Calculated properties

r²SCAN+rVV10 run on Ac₅RbTe₈ [I-4] finished: energy above the convex hull = 0.0 meV/atom, cohesive energy per atom = 4.75 eV atom⁻¹, ρ_calc = 7.36 g/cm^3, SOC-corrected formation energy = -1.881 eV atom⁻¹
r²SCAN+rVV10 run on Cu₂Cs₃Br₅ [Pnma] finished: energy above the convex hull = 0.0 meV/atom, cohesive energy per atom = 3.19 eV atom⁻¹, ρ_calc = 4.44 g/cm^3